Crystal; Theory; Current-weighted electron mean free path at room temperature [nm]; Spin polarisation of the current towards the majority spin [%]
Cu3Au-type Sc₃In; GGA-PBEsol; 6.4; -49